crystal, symmetry, method, result
LaMoN3, "C2/c, no. 15", "r2SCAN, for its lowest face", γs 0.84 J m⁻²; surface ionisation energy (IE) for this crystal face 4.94 eV
Ba6Bi3O2, "I4/mmm, no. 139", "r2SCAN+rVV10, for its lowest face", γs 0.32 J m⁻²; work function Φ 3.30 eV